Within r2SCAN+rVV10, SrGa₄Te₇ (strontium gallium telluride) in Pmn2₁, #31 is found to have an energy above hull of 52 meV/atom, a cohesive energy of 3.25 eV/atom, a density of 5.24 g/cm³ and a formation energy with spin-orbit coupling of -0.611 eV/atom.